- BaZn2(PO4)2 in P21/c, O vacancy, site 4e at 0.44 0.65 0.62, in the growth that favours it most: r²SCAN with HSE06 band edges (remark: further charges may be stable) energy of formation for net charge +1 with the electron chemical potential at the VBM -0.90 eV, energy of formation for net charge 0 with the electron chemical potential at the VBM 1.20 eV
- inverse spinel dizinc stannate in Imma, point defect Li<sub>Zn</sub>, site 4c at 0.25 0.25 0.25, in the growth that favours it most: r²SCAN with HSE06 band edges (remark: further charges may be stable) energy of formation for net charge +1 with the electron chemical potential at the VBM 2.50 eV, energy of formation for net charge 0 with the electron chemical potential at the VBM 1.55 eV, energy of formation for net charge -1 with the electron chemical potential at the VBM 2.31 eV
- Ti<sub>2</sub>Ru<sub>3</sub>As<sub>2</sub> in R3m, point defect P<sub>As</sub>, site 3a at 0 0 0.25, in the growth that favours it most: r²SCAN with HSE06 band edges energy of formation for net charge 0 with the electron chemical potential at the VBM 0.42 eV
- Ag<sub>2</sub>HfF<sub>6</sub> in P-62m, point defect H<sub>i</sub>, in the growth that favours it most: r²SCAN with HSE06 band edges energy of formation for net charge +1 with the electron chemical potential at the VBM -0.67 eV, energy of formation for net charge 0 with the electron chemical potential at the VBM 2.98 eV, energy of formation for net charge -1 with the electron chemical potential at the VBM 5.99 eV